Computed values

We ran r2SCAN+rVV10 and r2SCAN on triclinic NbBiF10 [P-1, no. 2] and found that its electron–LO-phonon coupling constant α_e is 7.03, its Frohlich coupling strength for holes is 15.2 and its mean longitudinal optical phonon energy is 39 meV.

We ran r2SCAN+rVV10 and r2SCAN on SnSO4 [Pnma] and found that its electron–LO-phonon coupling constant α_e is 4.28, its electron polaron binding energy E_p is 186 meV, its polaron mass for electrons is 2.6 m_0, its Frohlich coupling strength for holes is 5.87 and its mean longitudinal optical phonon energy is 41 meV.

We ran DFT (r2SCAN) on monoclinic MgSrBaSi2O7 [P21, no. 4] and found that its electron–LO-phonon coupling constant α_e is 2.69, its electron polaron binding energy E_p is 148 meV, its polaron mass for electrons is 0.80 m_0, its Frohlich coupling strength for holes is 11.0 and its mean longitudinal optical phonon energy is 53 meV.

We ran DFT (r2SCAN) on Sc4N2S3 [C2/m] and found that its electron–LO-phonon coupling constant α_e is 1.72, its electron polaron binding energy E_p is 104 meV, its polaron mass for electrons is 1.8 m_0, its Frohlich coupling strength for holes is 1.27, its stabilisation energy of the hole polaron is 76 meV and its polaron-renormalized hole effective mass is 0.92 m_0.

When monoclinic C2H6BaN8O4 [C2/c, no. 15] is calculated with r2SCAN+rVV10 and r2SCAN, the electron–LO-phonon coupling constant α_e is 10.1, the Frohlich coupling strength for holes is 9.52 and the mean longitudinal optical phonon energy is 40 meV.

When tetragonal Pd2OF2 [I41/amd, no. 141] is calculated with DFT (r2SCAN), the electron–LO-phonon coupling constant α_e is 1.68, the electron polaron binding energy E_p is 72 meV, the Frohlich coupling strength for holes is 1.87, the stabilisation energy of the hole polaron is 80 meV and the mean longitudinal optical phonon energy is 42 meV.

When monoclinic ZnTlAsO4 [P21, no. 4] is calculated with DFT (r2SCAN), the electron–LO-phonon coupling constant α_e is 4.19, the electron polaron binding energy E_p is 134 meV, the polaron mass for electrons is 2.3 m_0 and the mean longitudinal optical phonon energy is 30 meV.

When monoclinic Sc2Sr2O5 [C2/m, no. 12] is calculated with DFT (r2SCAN), the electron–LO-phonon coupling constant α_e is 2.71, the electron polaron binding energy E_p is 188 meV, the polaron mass for electrons is 1.6 m_0, the Frohlich coupling strength for holes is 4.04, the stabilisation energy of the hole polaron is 285 meV and the mean longitudinal optical phonon energy is 66 meV.

We ran r2SCAN+rVV10 and r2SCAN on orthorhombic ZnSr2SbAs [Cmc21, no. 36] and found that its electron–LO-phonon coupling constant α_e is 0.372, its electron polaron binding energy E_p is 8.0 meV, its polaron mass for electrons is 0.15 m_0, its Frohlich coupling strength for holes is 0.681, its stabilisation energy of the hole polaron is 14 meV and its polaron-renormalized hole effective mass is 0.38 m_0.

When monoclinic ordered Hf0.5Ti0.5S3 [Pm, no. 6] is calculated with r2SCAN+rVV10 and r2SCAN, the electron–LO-phonon coupling constant α_e is 0.652, the electron polaron binding energy E_p is 24 meV, the polaron mass for electrons is 1.1 m_0 and the mean longitudinal optical phonon energy is 37 meV.

We ran r2SCAN+rVV10 and r2SCAN on orthorhombic HfMgBa2S5 [Cmc21, no. 36] and found that its electron–LO-phonon coupling constant α_e is 2.47, its electron polaron binding energy E_p is 72 meV, its Frohlich coupling strength for holes is 3.40 and its stabilisation energy of the hole polaron is 98 meV.

We ran DFT (r2SCAN) on monoclinic SnCa2O2Se2 [C2/m, no. 12] and found that its electron–LO-phonon coupling constant α_e is 2.69, its electron polaron binding energy E_p is 107 meV, its polaron mass for electrons is 2.2 m_0, its Frohlich coupling strength for holes is 2.11, its stabilisation energy of the hole polaron is 83 meV and its polaron-renormalized hole effective mass is 1.0 m_0.

When rhombohedral PtCaF6 [R-3, no. 148] is calculated with DFT (r2SCAN), the electron–LO-phonon coupling constant α_e is 7.33 and the mean longitudinal optical phonon energy is 51 meV.

When LaSeF [P-6m2] is calculated with DFT (r2SCAN), the electron–LO-phonon coupling constant α_e is 1.51, the electron polaron binding energy E_p is 49 meV, the polaron mass for electrons is 0.53 m_0, the Frohlich coupling strength for holes is 2.32, the stabilisation energy of the hole polaron is 76 meV and the polaron-renormalized hole effective mass is 1.9 m_0.

We ran r2SCAN+rVV10 and r2SCAN on rhombohedral Sn2CaN2 [R-3m, no. 166] and found that its electron–LO-phonon coupling constant α_e is 0.905, its electron polaron binding energy E_p is 56 meV, its polaron mass for electrons is 1.2 m_0, its Frohlich coupling strength for holes is 0.763, its stabilisation energy of the hole polaron is 46 meV and its polaron-renormalized hole effective mass is 0.66 m_0.

When CsCu2ICl2 [P21/m] is calculated with r2SCAN+rVV10 and r2SCAN, the electron–LO-phonon coupling constant α_e is 2.04, the electron polaron binding energy E_p is 37 meV, the polaron mass for electrons is 0.60 m_0, the Frohlich coupling strength for holes is 5.52 and the mean longitudinal optical phonon energy is 17 meV.